Simulation summary

| formula | symmetry | theory | result |
|---|---|---|---|
| YbCuAl | P-62m, No. 189 | r2SCAN meta-GGA | closest Cu–Al contact distance 2.59 angstrom; closest Yb–Cu contact distance 2.90 angstrom |
| PdInTe | F-43m, No. 216 | r2SCAN meta-GGA | closest Pd–In contact distance 2.86 angstrom; closest Pd–Te contact distance 2.86 angstrom |
| In$_2$O(TeO$_3$)$_2$ | C2/c, No. 15 | r2SCAN meta-GGA | closest Te–O contact distance 1.87 angstrom; closest In–O contact distance 2.13 angstrom |
| FeRh$_6$B$_3$ | Cm, No. 8 | r2SCAN meta-GGA | closest Rh–B contact distance 2.07 angstrom; closest Fe–B contact distance 2.23 angstrom |
| CaFe2Si4O12 | C2 | r2SCAN+U | closest Si–O contact distance 1.59 angstrom; closest Fe–O contact distance 1.90 angstrom; closest Ca–O contact distance 2.36 angstrom |
| InBi$_5$ | Cmmm, No. 65 | r2SCAN+rVV10 | distance between nearest bismuth atoms 3.30 angstrom; closest In–Bi contact distance 3.34 angstrom |
| Cr$_3$Ni$_{12}$Al | P4/mmm, No. 123 | r2SCAN meta-GGA | distance between nearest nickel atoms 2.48 angstrom; closest Cr–Ni contact distance 2.49 angstrom; closest Ni–Al contact distance 2.49 angstrom |
| Cs$_2$Rb$_2$PuO$_6$ | C2/m, No. 12 | r2SCAN meta-GGA | closest Pu–O contact distance 1.96 angstrom; closest Rb–O contact distance 2.81 angstrom; closest Cs–O contact distance 2.94 angstrom |
| C$_9$H$_{15}$NO | P2$_1$, No. 4 | r2SCAN+rVV10 | closest H–N contact distance 1.02 angstrom; closest C–H contact distance 1.09 angstrom; closest C–O contact distance 1.24 angstrom |
| K$_3$ReO$_4$ | I-42m, No. 121 | r2SCAN meta-GGA | closest Re–O contact distance 1.82 angstrom; closest K–O contact distance 2.67 angstrom |
| Hf$_2$TiIn$_3$ | Cmmm, No. 65 | r2SCAN meta-GGA | closest Hf–Ti contact distance 3.04 angstrom; distance between nearest indium atoms 3.04 angstrom |
| RbCeRhS$_3$ | P2$_1$/m, No. 11 | r2SCAN+rVV10 | closest Rh–S contact distance 2.34 angstrom; closest Ce–S contact distance 2.72 angstrom; closest Rb–S contact distance 3.34 angstrom |
| Na$_4$EuSi$_2$Se$_6$ | C2, No. 5 | r2SCAN+rVV10 | closest Si–Se contact distance 2.28 angstrom; closest Na–Se contact distance 2.95 angstrom; closest Eu–Se contact distance 3.06 angstrom |
| SrPt5P2 | Immm | r2SCAN meta-GGA | closest Pt–P contact distance 2.27 angstrom; closest Sr–P contact distance 3.18 angstrom |
| Tl2HgBr2Cl2 | C2/m | r2SCAN+rVV10 | closest Hg–Cl contact distance 2.58 angstrom; closest Hg–Br contact distance 2.88 angstrom; closest Tl–Cl contact distance 3.04 angstrom |
| Rb2AgPa2Se6 | C2/m | r2SCAN+rVV10 | closest Pa–Se contact distance 2.80 angstrom; closest Ag–Se contact distance 2.96 angstrom; closest Rb–Se contact distance 3.40 angstrom |